Computed values

We ran DFT-HSE06 on HfZr2Ga2 (P4/mbm) and found that its cell volume V is 197.2 Å³ and its number of formula units Z is 2.